Computed values

When Ba₃PtN [Pm3̄m, #221] is calculated with LAK, the formation energy is -0.6 eV per atom.
We ran r2SCAN and r2SCAN+rVV10 on SnP₂S₆ [R3, #146] (remark: signs depend on the cell's orientation) and found that its Pockels coefficient (r33) is 3.17 pm/V, its Pockels coefficient (r22) is -1.83 pm/V, its Pockels coefficient (r11) is -0.11 pm/V, its Pockels coefficient (r51) is 0.05 pm/V, its Pockels coefficient (r13) is -0.05 pm/V and its Pockels coefficient (r41) is 0.02 pm/V.
We ran r2SCAN+U on Ag3NpF8 [I4/mmm] and found that its absorption of a small sphere in water (400 to 700 nm) is 1.9 μm²/μm³ and its absorption of a small sphere in water (700 to 1350 nm) is 1.0 μm²/μm³.
When Hg₃Pb₂S₂Te₃ [Cm, #8] (constrained to the Cd₂Hg₃S₂Te₃ lattice) is calculated with B3PW91, the calculated band gap is 1.2 eV.
We ran DFT-r2SCAN on BaSrAl4 [F-43m] and found that its formation energy is -0.2 eV per atom.
When BaCuGe [P6̄m2, #187] is calculated with DFT-r2SCAN, the plasma frequency is 4.22 eV, the rms Fermi velocity is 5.06 ×10⁵ m/s, the resistivity times mean free path is 17.4 ×10⁻¹⁶ Ω m², the lowest plasma frequency is 1.41 eV, the highest plasma frequency is 5.07 eV and the resistivity times mean free path along best axis is 12.4 ×10⁻¹⁶ Ω m².
We ran r2SCAN, from the optical spectrum on SrPdIn₆ [P4/mmm, #123] and found that its plasma energy of the free electrons is 5.46 eV.
We ran r2SCAN + spin-orbit coupling on n-type carriers in tetragonal aluminium sulfide and found that its Seebeck coefficient at 300 K (doping 1e+18 per cm³) is -396 μV/K, its Seebeck coefficient at 300 K (doping 1e+19 per cm³) is -213 μV/K, its Seebeck coefficient at 300 K (doping 1e+20 per cm³) is -98 μV/K and its Seebeck coefficient at 300 K (doping 1e+21 per cm³) is -26 μV/K.
We ran DFT-r2SCAN on RhCu₃Al₄ [P4/mmm, #123] and found that its plasma frequency is 5.66 eV, its rms Fermi velocity is 7.04 ×10⁵ m/s, its resistivity times mean free path is 12.7 ×10⁻¹⁶ Ω m², its lowest plasma frequency is 4.95 eV, its highest plasma frequency is 5.98 eV and its resistivity times mean free path along best axis is 12.3 ×10⁻¹⁶ Ω m².
We ran r2SCAN+U on Ba₃Co₂RuO₉ [Cm, #8] and found that its largest spin moment within a sphere is 1.43 μB.
We ran r2SCAN+rVV10 on Ca₃YSb₂ [Immm, #71] and found that its states at the Fermi level is 0.45 per eV per atom.
We ran r2SCAN+SOC on LaAlC [Cmcm, #63] and found that its calculated band gap is 0.0 eV.
We ran DFT-r2SCAN on Sc2ZrCo [Cmcm] and found that its quadrupole coupling size (Zr) is 11.6 MHz, its highest NQR line (Zr) is 3.12 MHz, its field gradient Vzz (Co) is 7.00 ×10²¹ V/m², its field gradient's asymmetry (Co) is 0.95, its quadrupole coupling size (Co) is 71.1 MHz and its highest NQR line (Co) is 13.7 MHz.
We ran MS2 on ScNbO4 [I41/a] (remark: doubtful: it includes the strain energy of another functional's geometry) and found that its formation energy is -3.3 eV per atom.
When Ba₂Ir₂In [C2/c, #15] is calculated with DFT-r2SCAN, the shear modulus is 25.6 GPa, the Young's modulus is 67.4 GPa, the Poisson ratio is 0.32, the density is 9.45 g/cm³, the hydrostatic bulk modulus is 59.9 GPa and the universal anisotropy index is 0.27.
When Sc on InAs(001) is calculated with DFT-r2SCAN, the interface energy is -2.67 J/m².
We ran DFT-r2SCAN on Rb₂NpF₈ [I4/mmm, #139] and found that its electron density of states mass is 30 m_e, its effective density of conduction states at 300 K is 4e+21 per cm³, its distance to the next conduction band of its spin is 0.00 eV, its distance to the conduction bottom of the other spin is 0.76 eV, its hole density of states mass is 18 m_e and its effective density of valence states at 300 K is 1.9e+21 per cm³.
When Cs₃MnF₆ [I4/mmm, #139] is calculated with r2SCAN+U shifted to the HSE06 gap, the refractive index at 589 nm (across c) is 1.54 and the refractive index at 589 nm (along c) is 1.49.
When Ca5VO6 [C2/m] is calculated with DFT-HSE06, the calculated band gap is 3.2 eV.
When ordered Cs₀.₅Rb₀.₅AuO₂ [Amm2, #38] (3 GPa) is calculated with optPBE-vdW (remark: doubtful: it relaxed to a cell whose proportions differ from the given one's by over 8%), the lowest optical phonon at the zone centre (negative if imaginary) is 34.71 cm⁻¹.
We ran DFT-r2SCAN on La₃Pd₉PtB₂ [P3̄m1, #164] and found that its width of hyperbolic range is 0.00 eV and its mean interband ε2 from 800 to 2500 nm is 35.
We ran DFT-PBEsol on Pb₃S₂Se [Immm, #71] and found that its formation energy is -0.6 eV per atom.
We ran DFT-r2SCAN on barium cerium(IV) phosphate [C2, #5] and found that its distance to the next conduction band is 0.05 eV, its hole mass is 4.0 m_e, its hole density of states mass is 5.4 m_e, its effective density of valence states at 300 K is 3.2e+20 per cm³ and its distance to the next valence band is 0.06 eV.
We ran DFT-HSE06 on Rh2NiGe [Fm-3m] and found that its calculated band gap is 0.0 eV.
When Ti3CAsN [P-3m1] is calculated with DFT-r2SCAN, the formation energy is -1.3 eV per atom.
We ran sX-LDA on CdZn5S3Te3 [P3m1] (on the lattice of MgZn5S3Te3) and found that its calculated smallest direct gap is 0.290 eV.
When huntite-type yttrium gallium borate (at T = 600 K) is calculated with DFT-r2SCAN, the lattice thermal conductivity within one 100 nm grain (a) is 2.5 W/(m K), the lattice thermal conductivity within one 100 nm grain (b) is 2.5 W/(m K) and the lattice thermal conductivity within one 100 nm grain (c) is 2.9 W/(m K).
We ran MACE-MPA-0 (machine-learned potential) on Ti₂PdAg [Fm3̄m, #225] and found that its volume is 17 Å³ per atom.
We ran DFT-HSE06 on BaInGe [P3m1, #156] (remark: doubtful: it includes the strain energy of another functional's geometry) and found that its formation energy is -0.5 eV per atom.
When FeRhCu [I4mm, #107] is calculated with r2SCAN + spin-orbit coupling, the orbital moments (spins along c, Cu) is 0.006 μB.
When crystalline vanadium nitride on top of a-Al₂O₃, with 2 interfacial O atoms per nm² is calculated with r2SCAN with HSE06 band edges (remark: a learned potential made the glass; doubtful), the hole barrier is 3.558 eV.
We ran r2SCAN with HSE06 band edges on C on P's site in K2LiAlP2 [Ibam] and found that its zero phonon line (electron capture at charge 0) is 1.53 eV, its relaxation energy (electron capture at charge 0) is 0.33 eV, its mean phonon energy (electron capture at charge 0) is 45 meV and its emission peak if radiative (electron capture at charge 0) is 1.20 eV.